Al3 Rh2 Ti1 in Pm / DFT (r2SCAN) / average distance from the Rh site to its first coordination shell 2.721 angstrom